Simulation summary

AgBi3S5 [C2/m]; r²SCAN; avg. Bader vol. (Ag) 20.1 Å^3; avg. Bader vol. (Bi) 22.9 Å^3; avg. Bader vol. (S) 27.3 Å^3
CsLuTe2 [P6_3/mmc, no. 194]; MACE-MPA-0 (machine-learned potential); compression modulus 23 GPa